Simulation summary

When Al2(AsO4)(OH)3 [C2/m, No. 12] is calculated with r2SCAN, the average atomic basin volume of aluminum from Bader analysis is 3.3 Å3, the average atomic basin volume of hydrogen from Bader analysis is 1.8 Å3, the average atomic basin volume of arsenic from Bader analysis is 7.8 Å3 and the average atomic basin volume of oxygen from Bader analysis is 16.1 Å3. We ran r2SCAN on intermetallic Y6Co2Pt [Immm, No. 71] and found that its average atomic basin volume of yttrium from Bader analysis is 20.5 Å3, its average atomic basin volume of cobalt from Bader analysis is 26.3 Å3 and its average atomic basin volume of platinum from Bader analysis is 40.6 Å3.